[DFT (r2SCAN)] AgGaSiS4 in I-4: vibrational entropy (50 K) = 28.0 J/(mol K), vibrational entropy (100 K) = 72.1 J/(mol K), vibrational entropy (200 K) = 147.7 J/(mol K), vibrational entropy (298 K) = 205.1 J/(mol K), vibrational entropy (600 K) = 317.8 J/(mol K), vibrational entropy (1000 K) = 404.6 J/(mol K)
[DFT (r2SCAN)] CaHf(SO4)3 in R3c: vibrational entropy (50 K) = 41 J/(mol K), vibrational entropy (100 K) = 110 J/(mol K), vibrational entropy (200 K) = 231 J/(mol K), vibrational entropy (298 K) = 330 J/(mol K), vibrational entropy (600 K) = 554 J/(mol K), vibrational entropy (1000 K) = 748 J/(mol K)
[DFT (r2SCAN)] α-aluminium fluoride (AlF3) in R-3c: vibrational entropy (50 K) = 2.0 J/(mol K), vibrational entropy (100 K) = 11.6 J/(mol K), vibrational entropy (200 K) = 39.2 J/(mol K), vibrational entropy (298 K) = 65.6 J/(mol K), vibrational entropy (600 K) = 124.4 J/(mol K), vibrational entropy (1000 K) = 172.4 J/(mol K) [lab value: standard entropy = 66.4 J/(mol K) (hexagonal, 298 K)]
[DFT (r2SCAN)] Na3VOS3 in Cmc21: vibrational entropy (50 K) = 24.8 J/(mol K), vibrational entropy (100 K) = 80.0 J/(mol K), vibrational entropy (200 K) = 172.8 J/(mol K), vibrational entropy (298 K) = 239.2 J/(mol K), vibrational entropy (600 K) = 368.0 J/(mol K), vibrational entropy (1000 K) = 468.0 J/(mol K)
[r²SCAN+rVV10] Mg3ZnTe4 in P-43m: vibrational entropy (50 K) = 54.4 J/(mol K), vibrational entropy (100 K) = 127.2 J/(mol K), vibrational entropy (200 K) = 236.0 J/(mol K), vibrational entropy (298 K) = 309.6 J/(mol K), vibrational entropy (600 K) = 444.8 J/(mol K), vibrational entropy (1000 K) = 545.6 J/(mol K)
[DFT (r2SCAN)] LuCuO2 in P63/mmc: vibrational entropy (50 K) = 13.2 J/(mol K), vibrational entropy (100 K) = 36.0 J/(mol K), vibrational entropy (200 K) = 74.0 J/(mol K), vibrational entropy (298 K) = 104.0 J/(mol K), vibrational entropy (600 K) = 166.0 J/(mol K), vibrational entropy (1000 K) = 215.2 J/(mol K)
[DFT (r2SCAN)] niobium phosphide (NbP) in I41md: vibrational entropy (50 K) = 1.2 J/(mol K), vibrational entropy (100 K) = 8.2 J/(mol K), vibrational entropy (200 K) = 27.2 J/(mol K), vibrational entropy (298 K) = 43.0 J/(mol K), vibrational entropy (600 K) = 75.2 J/(mol K), vibrational entropy (1000 K) = 100.0 J/(mol K)
[DFT (r2SCAN)] LaNiBi in F-43m: vibrational entropy (50 K) = 20.4 J/(mol K), vibrational entropy (100 K) = 56.1 J/(mol K), vibrational entropy (200 K) = 102.9 J/(mol K), vibrational entropy (298 K) = 131.7 J/(mol K), vibrational entropy (600 K) = 183.6 J/(mol K), vibrational entropy (1000 K) = 221.7 J/(mol K)
[DFT (r2SCAN)] AgGa(SeO4)2 in C2/m: vibrational entropy (50 K) = 31 J/(mol K), vibrational entropy (100 K) = 86 J/(mol K), vibrational entropy (200 K) = 186 J/(mol K), vibrational entropy (298 K) = 266 J/(mol K), vibrational entropy (600 K) = 440 J/(mol K), vibrational entropy (1000 K) = 584 J/(mol K)
[r²SCAN+rVV10] 1T-hafnium ditelluride (HfTe2): vibrational entropy (50 K) = 22.2 J/(mol K), vibrational entropy (100 K) = 57.3 J/(mol K), vibrational entropy (200 K) = 103.8 J/(mol K), vibrational entropy (298 K) = 132.6 J/(mol K), vibrational entropy (600 K) = 184.2 J/(mol K), vibrational entropy (1000 K) = 222.3 J/(mol K)
[r²SCAN+rVV10] Ca5Se4S in Immm: vibrational entropy (50 K) = 26 J/(mol K), vibrational entropy (100 K) = 104 J/(mol K), vibrational entropy (200 K) = 238 J/(mol K), vibrational entropy (298 K) = 330 J/(mol K), vibrational entropy (600 K) = 499 J/(mol K), vibrational entropy (1000 K) = 625 J/(mol K)
[r²SCAN+U] SrV3O7 in Pnma: vibrational entropy (50 K) = 15 J/(mol K), vibrational entropy (100 K) = 54 J/(mol K), vibrational entropy (200 K) = 139 J/(mol K), vibrational entropy (298 K) = 210 J/(mol K), vibrational entropy (600 K) = 371 J/(mol K), vibrational entropy (1000 K) = 502 J/(mol K)